DFT results

Task: estimate the DFT (r2SCAN) result for Li₂Ti₂VN₅ [Cc, no. 9].
Answer: net magnetic moment 0.00 μB/formula unit

Task: estimate the r2SCAN+rVV10 result for TiVMoSe₅ [P-1, no. 2].
Answer: total magnetic moment per formula unit 0.03 μB

Q: What does r2SCAN+rVV10 give for Sn₂Ge₂Sb₅ [R-3m, no. 166]?
A: The total magnetic moment is 0.00 μB per formula unit.

Q: What does hybrid DFT (HSE06) give for CaAl4O7 [C2/c]?
A: The total magnetic moment is 0.00 μB per formula unit.

Q: What does DFT (r2SCAN) give for BaPuPt2As2 [P-3m1]?
A: The total spin moment per formula unit is 0.00 μB.

Task: estimate the DFT (r2SCAN) result for In2Ge [P-3].
Answer: net magnetic moment per f.u. 0.00 μB

Task: estimate the PBE+U result for Mg2MnOsO6 [P21/c].
Answer: net magnetic moment 0.00 μB per formula unit

Task: estimate the DFT (r2SCAN) result for cubic perovskite CsCaH₃.
Answer: total magnetic moment 0.00 μB per formula unit